DFT results

a thermal average over PBEsol's bands (fitted to HSE06's) gives Sc₄C₃ (space group I4̄3d) (carriers: electrons) an n-type conductivity effective mass from HSE06 bands of 0.394 m0.